First-principles data

When Fe3BiO6 (space group #193) is calculated with r2SCAN+U+rVV10, the unit cell volume is 251.6 Å³ and the number of formula units Z is 2. We ran r2SCAN+rVV10 on Rb2SbBr5 (space group I4mm) and found that its unit cell volume is 581.0 Å³ and its number of atoms in the cell is 16.